Simulation summary

## MnIr (Pmma)
r2SCAN+SOC results
remark: not the ground state; doubtful
average DOS within approximately ±0.2 eV of the Fermi level: 0.819 states/eV per atom
average Fermi velocity: 3.844 10⁵ m/s